Computed values

HSE gives the Fe_i defect in a-O0.6Al0.4 (site-averaged) (remark: this method missed its lab check; a learned potential made the glass) a vertical charge transition level above the VBM, charge 0 to +1 of 3.09 eV and a vertical transition level (0 → +1), depth below the conduction band minimum of 2.37 eV.